Computed values

With MACE-MPA-0 (machine-learned potential), we obtain for SrTi2SnO6 (space group P4/mmm, tetragonal) a unit cell volume (Z = 1) of 122.7 Å³.

With r²SCAN, we obtain for MnRhPtIn (space group F-43m, cubic) a unit cell volume of 252.4 Å³ and a number of formula units Z of 4.

Calculations on Ag4B4TeSSe6 (space group P1, triclinic) with PET-OMAD-S (machine-learned potential) yield a unit cell volume (16 atoms) of 298.4 Å³.

Calculations on Ca16Cr15WO48 (space group P-1, triclinic) with r2SCAN+U yield a unit cell volume of 848.8 Å³ and a number of atoms in the cell of 80.

With PET-OMat-S (machine-learned potential), we obtain for SnSi2 (space group P6/mmm, hexagonal) (remark: doubtful: it relaxed to a cell whose proportions differ from the given one's by over 8%) a unit cell volume (3 atoms) of 62.78 Å³.

Calculations on Ru2CoCu (space group Pmm2, orthorhombic) with PBEsol yield a unit cell volume of 48.99 Å³ and a number of formula units Z of 1.

With PBEsol, we obtain for LaHgPb (space group P63mc) a cell volume V (Z = 2) of 167.3 Å³ and a volume per atom of 27.88 Å³.

Calculations on BaSr3 (space group Fm-3m, cubic) with PET-OMAD-S (machine-learned potential) yield a cell volume of 846.7 Å³, a number of formula units Z of 4 and a volume per atom of 52.92 Å³.

With PET-OMat-S (machine-learned potential), we obtain for MgNiPdAl (space group I4/mmm) a cell volume V of 228.8 Å³ and a number of atoms in the cell of 16.

Calculations on NdMg7 (space group P4/mmm, tetragonal) with PBE yield a cell volume V (8 atoms) of 196.9 Å³.

Calculations on Ba2Mg5In5 (space group Pmmm, orthorhombic) with r²SCAN yield a volume of the conventional unit cell (Z = 1) of 343.4 Å³.

With r2SCAN+U, we obtain for ZnFeGe2O6 (space group C2/c) a unit cell volume of 452.8 Å³ and a number of formula units Z of 4.

Calculations on Ga4SbAs3 (space group P3m1, trigonal) with PBEsol yield a cell volume of 193.1 Å³ and a number of atoms in the cell of 8.

Calculations on Lu3BiMo2O12 (space group P2/c, monoclinic) with r2SCAN+U yield a unit cell volume (Z = 2) of 442.4 Å³.

Calculations on Mo6CuAl (space group Pm-3, cubic) with HSE06 yield a unit cell volume (Z = 1) of 117.7 Å³.

With r²SCAN, we obtain for HfRuSb (space group F-43m, cubic) a unit-cell volume (Z = 4) of 248.0 Å³ and a volume per atom of 20.67 Å³.

With PBEsol, we obtain for hcp Mg a unit cell volume (2 atoms) of 44.99 Å³.

With r²SCAN, we obtain for Fe5Co2 (space group R-3m, rhombohedral) a volume of the unit cell (hexagonal axes) of 241.5 Å³, a number of formula units Z of 3 and a volume per atom of 11.50 Å³.

Calculations on NaMnSb2 (space group P4/nmm, tetragonal) with PET-OMat-S (machine-learned potential) yield a volume of the unit cell (8 atoms) of 207.0 Å³ and a volume per atom of 25.88 Å³.

With r²SCAN, we obtain for HfZrTi2C2N2 (space group C2/m, monoclinic) a cell volume of 356.3 Å³, a number of atoms in the cell of 32 and a volume per atom of 11.13 Å³.

Calculations on CuInW2O8 (space group C2/c, monoclinic) with HSEsol yield a unit cell volume (48 atoms) of 548.6 Å³.

With r²SCAN, we obtain for Rb2NbHO3 (space group I4mm, tetragonal) a volume of the conventional unit cell (14 atoms) of 233.2 Å³.

Calculations on Y5Ru2 (space group C2/c, monoclinic) with r²SCAN yield a cell volume (28 atoms) of 730.8 Å³ and a volume per atom of 26.10 Å³.

With PBE, we obtain for B2 CuSc (space group Pm-3m) a volume of the unit cell (2 atoms) of 34.66 Å³.